Computed values

crystal & symmetry & functional & result & experimental value \\
\hline
PtAu$_{7}$ & Fm$\bar{3}$m & DFT (r2SCAN) & energy above hull 4 meV/atom; cohesive energy 3.70 eV/atom; states at Fermi level 0.26 per eV per atom; unenhanced Sommerfeld coefficient 4.96 mJ/(mol K²); density 19 g/cm³; formation energy with spin-orbit coupling 0.004 eV/atom & - \\
Ba2Pd4ZnGe3 & P-4m2 & DFT (r2SCAN) & energy above hull 64 meV/atom; cohesive energy 4.02 eV/atom; states at Fermi level 0.56 per eV per atom; unenhanced Sommerfeld coefficient 13.3 mJ/(mol K²); density 7.78 g/cm³ & - \\
CrFe$_{5}$Rh$_{6}$ & Immm & DFT (r2SCAN) & energy above hull 15 meV/atom; cohesive energy 5.16 eV/atom; states at Fermi level 0.49 per eV per atom; unenhanced Sommerfeld coefficient 13.9 mJ/(mol K²); density 9.72 g/cm³ & - \\
TiNbCo$_{2}$ & P4/mmm & DFT (r2SCAN) & energy above hull 8 meV/atom; cohesive energy 5.40 eV/atom; states at Fermi level 0.67 per eV per atom; unenhanced Sommerfeld coefficient 6.32 mJ/(mol K²); density 7.68 g/cm³ & - \\
VFe4Pt & F-43m & DFT (r2SCAN) & energy above hull 82 meV/atom; cohesive energy 4.99 eV/atom; states at Fermi level 0.57 per eV per atom; unenhanced Sommerfeld coefficient 8.04 mJ/(mol K²); density 10.15 g/cm³; formation energy with spin-orbit coupling -0.155 eV/atom & - \\
SrCu$_{4}$F$_{12}$ & Im$\bar{3}$ & DFT (r2SCAN) & energy above hull 0.0 meV/atom; cohesive energy 3.83 eV/atom; states at Fermi level 0.08 per eV per atom; unenhanced Sommerfeld coefficient 3.2 mJ/(mol K²); density 4.24 g/cm³ & - \\
stibiopalladinite (Pd$_{5}$Sb$_{2}$) & - & DFT (r2SCAN) & energy above hull 2 meV/atom; cohesive energy 4.10 eV/atom; states at Fermi level 0.32 per eV per atom; unenhanced Sommerfeld coefficient 5.32 mJ/(mol K²); density 10.84 g/cm³; formation energy with spin-orbit coupling -0.439 eV/atom & Pd5Sb2 (stibiopalladinite, P63cm): density = 10.8 g/cm³ (calculated from X-ray cell) \\
VMnNiIr & Pmmm & DFT (r2SCAN) & energy above hull 56 meV/atom; cohesive energy 5.31 eV/atom; states at Fermi level 0.74 per eV per atom; unenhanced Sommerfeld coefficient 7.00 mJ/(mol K²); density 11.6 g/cm³; formation energy with spin-orbit coupling -0.391 eV/atom & - \\
Y$_{2}$IrTe & R3m & r2SCAN+rVV10 & energy above hull 107 meV/atom; cohesive energy 5.84 eV/atom; states at Fermi level 0.64 per eV per atom; unenhanced Sommerfeld coefficient 6.04 mJ/(mol K²); density 7.83 g/cm³; formation energy with spin-orbit coupling -1.114 eV/atom & - \\
RbNiP & P4/nmm & r2SCAN+rVV10 & energy above hull 25 meV/atom; cohesive energy 3.58 eV/atom; states at Fermi level 0.67 per eV per atom; unenhanced Sommerfeld coefficient 4.77 mJ/(mol K²); density 3.52 g/cm³ & - \\
MgPt$_{6}$B$_{3}$ & Cm & DFT (r2SCAN) & energy above hull 32 meV/atom; cohesive energy 5.85 eV/atom; states at Fermi level 0.24 per eV per atom; unenhanced Sommerfeld coefficient 5.7 mJ/(mol K²); density 14.9 g/cm³; formation energy with spin-orbit coupling -0.379 eV/atom & - \\
Sc$_{4}$PdAg & F$\bar{4}$3m & DFT (r2SCAN) & energy above hull 0.0 meV/atom; cohesive energy 4.28 eV/atom; states at Fermi level 1.02 per eV per atom; unenhanced Sommerfeld coefficient 14.40 mJ/(mol K²); density 5.21 g/cm³ & - \\
C$_{3}$N & Cmmm & r2SCAN+rVV10 & energy above hull 18 meV/atom; cohesive energy 6.97 eV/atom; states at Fermi level 0.003 per eV per atom; unenhanced Sommerfeld coefficient 0.032 mJ/(mol K²); density 1.68 g/cm³ & - \\
Zn$_{4}$In$_{2}$Ga$_{5}$ & C2/m & DFT (r2SCAN) & energy above hull 62 meV/atom; cohesive energy 2.20 eV/atom; states at Fermi level 0.35 per eV per atom; unenhanced Sommerfeld coefficient 9.0 mJ/(mol K²); density 6.68 g/cm³ & - \\
Ba$_{6}$ZnGa$_{2}$ & Immm & DFT (r2SCAN) & energy above hull 59 meV/atom; cohesive energy 2.37 eV/atom; states at Fermi level 0.89 per eV per atom; unenhanced Sommerfeld coefficient 18.81 mJ/(mol K²); density 4.31 g/cm³ & - \\
YRhGa$_{2}$ & Cmcm & DFT (r2SCAN) & energy above hull 22 meV/atom; cohesive energy 4.66 eV/atom; states at Fermi level 0.64 per eV per atom; unenhanced Sommerfeld coefficient 6.04 mJ/(mol K²); density 7.61 g/cm³ & - \\
HfZr$_{2}$P$_{2}$ & P4/mbm & DFT (r2SCAN) & energy above hull 52 meV/atom; cohesive energy 6.20 eV/atom; states at Fermi level 0.26 per eV per atom; unenhanced Sommerfeld coefficient 3.10 mJ/(mol K²); density 7.95 g/cm³; formation energy with spin-orbit coupling -1.303 eV/atom & - \\
FeCuAl2 & Fm-3m & DFT (r2SCAN) & energy above hull 24 meV/atom; cohesive energy 4.17 eV/atom; states at Fermi level 0.32 per eV per atom; unenhanced Sommerfeld coefficient 3.04 mJ/(mol K²); density 5.72 g/cm³ & - \\
Fe$_{4}$Co & I4/m & DFT (r2SCAN) & energy above hull 0.0 meV/atom; cohesive energy 4.78 eV/atom; states at Fermi level 0.46 per eV per atom; unenhanced Sommerfeld coefficient 5.35 mJ/(mol K²); density 8.12 g/cm³ & - \\
YFe$_{9}$Al$_{2}$ & P4/mbm & DFT (r2SCAN) & energy above hull 78 meV/atom; cohesive energy 4.51 eV/atom; states at Fermi level 0.68 per eV per atom; unenhanced Sommerfeld coefficient 19.3 mJ/(mol K²); density 6.43 g/cm³ & - \\
Ba$_{4}$NiGa$_{3}$ & Pmm2 & DFT (r2SCAN) & energy above hull 62 meV/atom; cohesive energy 2.99 eV/atom; states at Fermi level 0.73 per eV per atom; unenhanced Sommerfeld coefficient 13.76 mJ/(mol K²); density 5.14 g/cm³ & - \\
Ag3CdCl8 & C2/m & r2SCAN+rVV10 & energy above hull 18 meV/atom; cohesive energy 2.55 eV/atom; states at Fermi level 0.35 per eV per atom; unenhanced Sommerfeld coefficient 10.0 mJ/(mol K²); density 4.16 g/cm³ & - \\
Ta$_{3}$NbOs$_{2}$ & Cmmm & DFT (r2SCAN) & energy above hull 31 meV/atom; cohesive energy 8.14 eV/atom; states at Fermi level 0.29 per eV per atom; unenhanced Sommerfeld coefficient 4.14 mJ/(mol K²); density 17.1 g/cm³; formation energy with spin-orbit coupling -0.398 eV/atom & - \\
Sc$_{6}$GaAl$_{2}$ & P4$_{2}$/mnm & DFT (r2SCAN) & energy above hull 65 meV/atom; cohesive energy 4.17 eV/atom; states at Fermi level 0.71 per eV per atom; unenhanced Sommerfeld coefficient 15.03 mJ/(mol K²); density 3.42 g/cm³ & - \\